Y3Sc2GaN6 (Cm) was studied in DFT (r2SCAN), where its conventional cell volume equals 309.1 Å³ and its number of atoms in the cell equals 24.
Hf2TiMoSi4 (Pm) was studied in DFT (r2SCAN), where its conventional cell volume equals 125.2 Å³ and its number of formula units Z equals 1.
Within DFT (r2SCAN), In2Ta2O5 (Cmcm) is found to have a conventional cell volume (36 atoms) of 654.5 Å³ and a volume per atom of 18.18 Å³.
K4Au7Sn2 (R-3m) was studied in DFT (r2SCAN), where its conventional cell volume (hexagonal axes, Z = 3) equals 1158 Å³ and its volume per atom equals 29.69 Å³.
lutetium polonide (Fm-3m) was studied in PET-MAD-S 1.6 (machine-learned potential), where its conventional cell volume equals 239.1 Å³, its number of formula units Z equals 4 and its volume per atom equals 29.88 Å³.
Within rVV10, digallium pentatelluride (C2/m) is found to have a conventional cell volume of 461.5 Å³ and a number of atoms in the cell of 14.
(NH4)2VF5 (Pnma) was studied in r2SCAN+U+rVV10, where its conventional cell volume equals 513.3 Å³, its number of atoms in the cell equals 64 and its volume per atom equals 8.020 Å³.
V5MoCr6 (Cmmm) was studied in DFT (r2SCAN), where its conventional cell volume (24 atoms) equals 310.1 Å³ and its volume per atom equals 12.92 Å³.